DFT results

BeGeS3 (space group #4) was studied in hybrid DFT (HSE06), where its calculated direct band gap equals 3.25 eV. the indium vanadium oxide InVO4 (space group #63) was studied in DFT (r2SCAN), where its shear modulus equals 45 GPa and its E-modulus equals 116 GPa. Experiment gives SiO2 (amorphous) a refractive index of 1.46 (infrared). Experiment gives SiO2 (quartz, P3121) a size of the birefringence of 0.009 (approximate value). SiO2 (space group P21) was studied in r²SCAN, of the electrons alone, at long wavelengths, where its birefringence Δn equals 0.013 and its index of refraction (n) equals 1.437. Within r²SCAN+rVV10, the potassium chromium arsenide K2CrAs (space group #63) is found to have an atomic volume of 29.6 Å³/atom.